DFT results

We ran r2SCAN+D4 on TiW5 (space group Cmmm) and found that its net magnetic moment μ is 0.00 μB/atom.
We ran r2SCAN on VRh5 (space group Cmmm) and found that its lightness (L*) is 90, its CIE a* is 0.00, its CIE 1976 b* coordinate is 0.00 and its chroma (C*ab) is 0.00.